We ran r2SCAN with HSE06 band edges on a missing chlorine atom in Ba(NO3)Cl (No. 62) (in equilibrium with the phases into which the crystal would decompose) and found that its formation energy with Fermi level at valence band top (charge +1) is -2.37 eV.
When As on Ga's site in Ga8As7P (F-43m) (site 16e at 0.13 0.13 0.13, in the growth that favours it most) is calculated with r2SCAN with HSE06 band edges (remark: further charges may be stable), the formation energy with Fermi level at valence band top (charge +2) is 0.37 eV, the formation energy with Fermi level at valence band top (charge +1) is 0.74 eV and the formation energy with Fermi level at valence band top (charge 0) is 1.48 eV.
We ran r2SCAN with HSE06 band edges on interstitial chromium in rhombohedral BaTiO3 (No. 160) (in the growth that favours it most) (remark: further charges may be stable) and found that its formation energy with Fermi level at valence band top (charge +4) is -5.16 eV.
We ran r2SCAN+rVV10 with HSE06 band edges on Al on Zn's site in Cd2ZnTe2Se (Cmc21) (in the growth that favours it most) and found that its formation energy with Fermi level at valence band top (charge +1) is -0.99 eV and its formation energy with Fermi level at valence band top (charge 0) is 0.75 eV.
We ran r2SCAN with HSE06 band edges on a missing germanium atom in Ag2GeS3 (No. 9) (in the growth that favours it most) and found that its formation energy with Fermi level at valence band top (charge 0) is 1.20 eV, its formation energy with Fermi level at valence band top (charge -2) is 3.41 eV and its formation energy with Fermi level at valence band top (charge -3) is 5.86 eV.
We ran r2SCAN+rVV10 with HSE06 band edges on Cl vacancy in Mg2BrCl3 (R-3m) (in the growth that favours it most) (remark: further charges may be stable) and found that its formation energy with Fermi level at valence band top (charge +1) is -2.88 eV, its formation energy with Fermi level at valence band top (charge 0) is 1.57 eV, its formation energy with Fermi level at valence band top (charge -1) is 6.60 eV and its formation energy with Fermi level at valence band top (charge -2) is 13.82 eV.
When an oxygen interstitial in aragonite-type PrBO3 (in the growth that favours it most) is calculated with r2SCAN with HSE06 band edges (remark: further charges may be stable), the formation energy with Fermi level at valence band top (charge +1) is 1.92 eV, the formation energy with Fermi level at valence band top (charge 0) is 2.87 eV, the formation energy with Fermi level at valence band top (charge -1) is 5.56 eV and the formation energy with Fermi level at valence band top (charge -2) is 7.59 eV.
We ran r2SCAN+rVV10 with HSE06 band edges on a fluorine-for-oxygen substitution in dehydroxylated pyrophyllite (Al2Si4O11) (site 1a at 0 0 0, in the growth that favours it most) (remark: further charges may be stable) and found that its formation energy with Fermi level at valence band top (charge +1) is -3.10 eV, its formation energy with Fermi level at valence band top (charge 0) is 1.84 eV and its formation energy with Fermi level at valence band top (charge -1) is 6.60 eV.
When a sulfur-for-fluorine substitution in rhombohedral YOF (No. 166) (in the growth that favours it most) is calculated with r2SCAN with HSE06 band edges (remark: further charges may be stable), the formation energy with Fermi level at valence band top (charge +3) is -2.58 eV, the formation energy with Fermi level at valence band top (charge +2) is -0.41 eV, the formation energy with Fermi level at valence band top (charge +1) is 1.05 eV, the formation energy with Fermi level at valence band top (charge 0) is 3.69 eV and the formation energy with Fermi level at valence band top (charge -1) is 5.84 eV.
When a selenium-for-arsenic substitution in LaAs2 (No. 9) (site 4a at 0.2 0.38 0.1, in the growth that favours it most) is calculated with r2SCAN with HSE06 band edges (remark: further charges may be stable), the formation energy with Fermi level at valence band top (charge +1) is -0.26 eV and the formation energy with Fermi level at valence band top (charge 0) is 0.78 eV.
We ran r2SCAN with HSE06 band edges on interstitial F in Rb2PdF6 (Fm-3m) (in the growth that favours it most) and found that its formation energy with Fermi level at valence band top (charge 0) is 1.89 eV and its formation energy with Fermi level at valence band top (charge -1) is 4.78 eV.
When a lithium-for-cadmium substitution in Cu2CdGeTeSe3 (No. 8) (in the growth that favours it most) is calculated with r2SCAN+rVV10 with HSE06 band edges, the formation energy with Fermi level at valence band top (charge 0) is 0.57 eV and the formation energy with Fermi level at valence band top (charge -1) is 0.61 eV.
When a missing boron atom in MgB2C2 (No. 64) (site 8f at 0 0.09 0.22, in the growth that favours it most) is calculated with r2SCAN with HSE06 band edges (remark: further charges may be stable), the formation energy with Fermi level at valence band top (charge -3) is 8.85 eV.
When a lithium-for-magnesium substitution in Mg6ZrO8 (No. 225) (in the growth that favours it most) is calculated with r2SCAN with HSE06 band edges (remark: further charges may be stable; The perfect crystal gains by a distortion that a defect or a carrier set off in another calculation, so it is probably unstable at 0 K, and these numbers are for the undistorted form), the formation energy with Fermi level at valence band top (charge +1) is 1.86 eV, the formation energy with Fermi level at valence band top (charge 0) is 1.31 eV and the formation energy with Fermi level at valence band top (charge -1) is 2.44 eV.
When S on O's site in In2O3 (Pbcn) (site 8d at 0.15 0.39 0.4, in the growth that favours it most) is calculated with r2SCAN with HSE06 band edges (remark: further charges may be stable), the formation energy with Fermi level at valence band top (charge +4) is -3.83 eV and the formation energy with Fermi level at valence band top (charge 0) is 1.60 eV.
We ran r2SCAN with HSE06 band edges on a magnesium-for-aluminum substitution in SrAl2O4 (No. 173) (site 6c at 0.02 0.34 0.7, in the growth that favours it most) and found that its formation energy with Fermi level at valence band top (charge +1) is 1.35 eV, its formation energy with Fermi level at valence band top (charge 0) is 2.04 eV and its formation energy with Fermi level at valence band top (charge -1) is 3.81 eV.
When interstitial Fe in diamond-cubic Ge (Fd-3m) (in the growth that favours it most) is calculated with r2SCAN with HSE06 band edges (remark: further charges may be stable), the formation energy with Fermi level at valence band top (charge +3) is 3.25 eV, the formation energy with Fermi level at valence band top (charge +2) is 2.58 eV, the formation energy with Fermi level at valence band top (charge +1) is 2.27 eV, the formation energy with Fermi level at valence band top (charge 0) is 2.72 eV and the formation energy with Fermi level at valence band top (charge -1) is 4.04 eV.
When a fluorine-for-oxygen substitution in K6Si2O7 (No. 14) (site 4e at 0.01 0.21 0.43, in the growth that favours it most) is calculated with r2SCAN with HSE06 band edges, the formation energy with Fermi level at valence band top (charge +1) is -2.33 eV and the formation energy with Fermi level at valence band top (charge -1) is 6.30 eV.
When a missing silver atom in Ba2LaAg5S6 (No. 12) (site 4i at 0.36 0 0.04, in the growth that favours it most) is calculated with r2SCAN with HSE06 band edges, the formation energy with Fermi level at valence band top (charge 0) is 1.19 eV and the formation energy with Fermi level at valence band top (charge -1) is 1.25 eV.
We ran r2SCAN with HSE06 band edges on an aluminum-for-zinc substitution in Zn2GeSiP4 (No. 82) (site 2a at 0 0 0, in the growth that favours it most) and found that its formation energy with Fermi level at valence band top (charge +1) is -0.77 eV and its formation energy with Fermi level at valence band top (charge 0) is 1.07 eV.
When an arsenic-on-cadmium antisite in NaCdAs (No. 62) (in the growth that favours it most) is calculated with r2SCAN with HSE06 band edges, the formation energy with Fermi level at valence band top (charge +3) is 1.74 eV, the formation energy with Fermi level at valence band top (charge +2) is 1.34 eV, the formation energy with Fermi level at valence band top (charge +1) is 1.14 eV, the formation energy with Fermi level at valence band top (charge 0) is 1.37 eV and the formation energy with Fermi level at valence band top (charge -1) is 2.17 eV.
We ran r2SCAN+rVV10 with HSE06 band edges on a sulfur-for-selenium substitution in GeAsSe (No. 12) (in the growth that favours it most) and found that its formation energy with Fermi level at valence band top (charge 0) is 0.10 eV.
When a nitrogen-for-tellurium substitution in LaBi3Te6 (No. 11) (site 2e at 0.97 0.25 0.11, in the growth that favours it most) is calculated with r2SCAN+rVV10 with HSE06 band edges, the formation energy with Fermi level at valence band top (charge +1) is 3.32 eV, the formation energy with Fermi level at valence band top (charge 0) is 2.84 eV and the formation energy with Fermi level at valence band top (charge -1) is 2.85 eV.
When a missing ruthenium atom in marcasite-type RuP2 (in the growth that favours it most) is calculated with r2SCAN with HSE06 band edges, the formation energy with Fermi level at valence band top (charge +4) is 3.48 eV, the formation energy with Fermi level at valence band top (charge +3) is 3.08 eV and the formation energy with Fermi level at valence band top (charge +2) is 2.84 eV.